DFT results

Task: estimate the HSE result for Pb2Zn2S3Te (Pm).
Answer: mean distance from the Zn site to its 4 nearest neighbours 2.473 Å